Simulation summary

We ran r²SCAN on Sc2Zn3Al (P63/mmc, #194) and found that its unit cell volume is 202.0 Å³ and its number of formula units Z is 2. When 3R-tungsten disulfide is calculated with PET-MAD-S 1.6+D3(BJ) (machine-learned potential), the unit cell volume (hexagonal axes, Z = 3) is 160.8 Å³. We ran r²SCAN on Ge5S4Se (I4/mmm, #139) and found that its unit cell volume is 407.2 Å³ and its number of atoms in the cell is 20. When tetragonal GeS2 (I-42d) is calculated with PBEsol+D3(BJ) (remark: doubtful: it relaxed to a cell whose proportions differ from the given one's by over 8%), the unit cell volume (Z = 4) is 257.2 Å³. We ran mBEEF on YbHBr (P4/nmm, #129) and found that its unit cell volume (Z = 2) is 122.3 Å³ and its volume per atom is 20.39 Å³. We ran r2SCAN+U on Ti5O9 (P1, #1) and found that its unit cell volume (Z = 2) is 299.9 Å³. When BaCaSn2O6 (Pm, #6) is calculated with rigid-ion Morse (force field) (remark: doubtful), the unit cell volume is 135.2 Å³ and the number of formula units Z is 1. We ran r2SCAN+rVV10 on NbSe2IBr (Cm, #8) and found that its unit cell volume (20 atoms) is 562.6 Å³.